monoclinic Na2CS3 (C2/c, no. 15) by r²SCAN => high-frequency dielectric constant 3.64, ionic dielectric constant 4.24, refr. index 1.91, Δn 0.338, optical reflectivity at photon energies below Eg 0.097, electronic polarisability 14.4 Å³ per formula unit
cubic Zr3Pt3Sb4 (I-43d, no. 220) by r²SCAN => high-frequency dielectric constant 26.37, wavenumber of the lowest optical phonon at the Γ point 65 cm^-1, top of the phonon spectrum at Γ with the LO–TO correction applied 212 cm^-1
orthorhombic AgMgCo2F8 (Amm2, no. 38) by r2SCAN+U and HSE06 => high-frequency dielectric constant 4.10, ionic dielectric constant 3.73, refr. index 2.02, Δn 1.011, optical reflectivity at photon energies below Eg 0.115, electronic polarisability 17.7 Å³ per formula unit
BiSeBr (Pnma) by HSE06 => high-frequency dielectric constant 7.74, refr. index 2.78, Δn 0.534, optical reflectivity at photon energies below Eg 0.222, electronic polarisability 14.8 Å³ per formula unit
O3-type KCrO2 by HSE06 => high-frequency dielectric constant 3.90, refr. index 1.97, Δn 0.233, optical reflectivity at photon energies below Eg 0.107, electronic polarisability 5.64 Å³ per formula unit
orthorhombic CoSbS (Pbca, no. 61) by r²SCAN => high-frequency dielectric constant 21.0, ionic dielectric constant 5.43, refr. index 4.58, Δn 0.074, optical reflectivity at photon energies below Eg 0.412, electronic polarisability 10.5 Å³ per formula unit
ZnCoON (P4/nmm) by r2SCAN and HSE06 => high-frequency dielectric constant 6.30, ionic dielectric constant 5.77, refr. index 2.51, Δn 0.250, optical reflectivity at photon energies below Eg 0.185, electronic polarisability 7.22 Å³ per formula unit
Gd3BiO7 (P-1) by HSE06 => high-frequency dielectric constant 4.32, refr. index 2.08, Δn 0.052, optical reflectivity at photon energies below Eg 0.123, electronic polarisability 19.8 Å³ per formula unit
Te4O9 (R-3) by r2SCAN and r2SCAN+rVV10 => high-frequency dielectric constant 4.65, ionic dielectric constant 12.0, refr. index 2.16, Δn 0.346, optical reflectivity at photon energies below Eg 0.134, electronic polarisability 23.8 Å³ per formula unit
rhombohedral LiOsO3 (R-3c, no. 167) by r2SCAN and HSE06 (remark: has imaginary modes) => high-frequency dielectric constant 9.94, refr. index 3.15, Δn 0.197, optical reflectivity at photon energies below Eg 0.269, electronic polarisability 8.82 Å³ per formula unit, max. polar LO freq. 819 cm^-1
monoclinic ZnVO(PO4) (C2/c, no. 15) by HSE06 => high-frequency dielectric constant 3.39, refr. index 1.84, Δn 0.180, optical reflectivity at photon energies below Eg 0.088, electronic polarisability 9.73 Å³ per formula unit
CuCrHfS4 (Imma) by HSE06 => high-frequency dielectric constant 8.51, refr. index 2.92, Δn 0.086, optical reflectivity at photon energies below Eg 0.239, electronic polarisability 22.3 Å³ per formula unit
triclinic NaMo6Cl13 (P-1, no. 2) by HSE06 => high-frequency dielectric constant 3.89, refr. index 1.97, Δn 0.082, optical reflectivity at photon energies below Eg 0.107, electronic polarisability 55.7 Å³ per formula unit
monoclinic ScGa3N4 (Cm, no. 8) by HSE06 => high-frequency dielectric constant 5.41, refr. index 2.32, Δn 0.030, optical reflectivity at photon energies below Eg 0.159, electronic polarisability 13.8 Å³ per formula unit
triclinic Bi3W2SbO12 (P1, no. 1) by r²SCAN => high-frequency dielectric constant 5.65, ionic dielectric constant 46.4, refr. index 2.38, Δn 0.074, optical reflectivity at photon energies below Eg 0.166, electronic polarisability 36.3 Å³ per formula unit
thortveitite-type Y2Si2O7 by HSE06 => high-frequency dielectric constant 2.95, refr. index 1.72, Δn 0.057, optical reflectivity at photon energies below Eg 0.070, electronic polarisability 13.5 Å³ per formula unit; vs lab value: Y2Si2O7 (phase not stated): refractive index = 1.738 (at 589 nm, middle principal value)
La2Cu2O2SeS (P4mm) by HSE06 => high-frequency dielectric constant 6.23, refr. index 2.50, Δn 0.171, optical reflectivity at photon energies below Eg 0.183, electronic polarisability 21.3 Å³ per formula unit
Sr3As4 (Fdd2) by r2SCAN and r2SCAN+rVV10 => high-frequency dielectric constant 9.70, ionic dielectric constant 5.89, refr. index 3.11, Δn 0.517, optical reflectivity at photon energies below Eg 0.264, electronic polarisability 35.1 Å³ per formula unit
CaSiTeO6 (P312) by HSE06 => high-frequency dielectric constant 3.12, refr. index 1.77, Δn 0.151, optical reflectivity at photon energies below Eg 0.077, electronic polarisability 10.5 Å³ per formula unit
sulvanite Cu3NbSe4 by HSE06 => high-frequency dielectric constant 6.25, refr. index 2.50, Δn 0.000, optical reflectivity at photon energies below Eg 0.184, electronic polarisability 27.6 Å³ per formula unit
rhombohedral ZnTeF6 (R-3, no. 148) by HSE06 => high-frequency dielectric constant 2.63, refr. index 1.62, Δn 0.018, optical reflectivity at photon energies below Eg 0.056, electronic polarisability 9.66 Å³ per formula unit
tetragonal HfTi2Pd4Sb4 (I-42m, no. 121) by r²SCAN => high-frequency dielectric constant 19.3, ionic dielectric constant 3.60, refr. index 4.39, Δn 0.016, optical reflectivity at photon energies below Eg 0.396, electronic polarisability 48.9 Å³ per formula unit
rhombohedral BiSc3(BO3)4 (R32, no. 155) by HSE06 => high-frequency dielectric constant 3.61, refr. index 1.90, Δn 0.087, optical reflectivity at photon energies below Eg 0.096, electronic polarisability 24.4 Å³ per formula unit
Sr3Ni2O6 (R-3c) by r2SCAN+U and HSE06 => high-frequency dielectric constant 4.55, ionic dielectric constant 8.07, refr. index 2.13, Δn 0.177, optical reflectivity at photon energies below Eg 0.131, electronic polarisability 18.1 Å³ per formula unit
Ba3CoSb2O9 (P63/mmc) by r2SCAN+U and HSE06 => high-frequency dielectric constant 3.81, ionic dielectric constant 14.6, refr. index 1.95, Δn 0.033, optical reflectivity at photon energies below Eg 0.104, electronic polarisability 25.0 Å³ per formula unit
orthorhombic La3O2F5 (Pnma, no. 62) by r²SCAN (remark: has imaginary modes) => high-frequency dielectric constant 3.09, refr. index 1.76, Δn 0.049, optical reflectivity at photon energies below Eg 0.076, electronic polarisability 15.1 Å³ per formula unit, max. polar LO freq. 549 cm^-1
B1 GaN by r²SCAN => high-frequency dielectric constant 7.30, ionic dielectric constant 45.2, refr. index 2.70, Δn 0.000, optical reflectivity at photon energies below Eg 0.211, electronic polarisability 3.03 Å³ per formula unit; vs lab value: GaN (hexagonal, P63mc): refractive index = 2.33 (at 1240 nm, at 1 eV); GaN (wurtzite, P63mc): electronic permittivity = 5.35 (high-frequency)
double perovskite Sr2InReO6 by PBEsol+U => high-frequency dielectric constant 6.65, ionic dielectric constant 15.2, refr. index 2.58, Δn 0.207, optical reflectivity at photon energies below Eg 0.195, electronic polarisability 20.4 Å³ per formula unit
NASICON-type AgSn2(PO4)3 by r²SCAN (remark: has imaginary modes) => high-frequency dielectric constant 2.81, refr. index 1.68, Δn 0.017, optical reflectivity at photon energies below Eg 0.064, electronic polarisability 22.0 Å³ per formula unit, max. polar LO freq. 1261 cm^-1
BaIrTeO6 (P312) by r2SCAN and HSE06 => high-frequency dielectric constant 3.90, ionic dielectric constant 5.94, refr. index 1.98, Δn 0.340, optical reflectivity at photon energies below Eg 0.108, electronic polarisability 16.4 Å³ per formula unit
tetragonal Rb2Ba6Sb5HO (I4/mcm, no. 140) by r2SCAN and r2SCAN+rVV10 => high-frequency dielectric constant 7.00, ionic dielectric constant 7.53, refr. index 2.65, Δn 0.301, optical reflectivity at photon energies below Eg 0.204, electronic polarisability 86.9 Å³ per formula unit
triclinic Ag3FeF8 (P1, no. 1) by HSE06 => high-frequency dielectric constant 4.90, refr. index 2.21, Δn 0.853, optical reflectivity at photon energies below Eg 0.143, electronic polarisability 26.6 Å³ per formula unit